DFT results

crystal; space group; method; result
Sr2Cu2ZrS5; C2/m, #12; r2SCAN meta-GGA; "Sr phonon band center 106 cm^-1; Cu phonon band center 124 cm^-1; Zr phonon band center 139 cm^-1; S phonon band center 238 cm^-1"
HoWB4; Pbam; r2SCAN meta-GGA; "Ho phonon band center 139 cm^-1; W phonon band center 186 cm^-1; B phonon band center 619 cm^-1"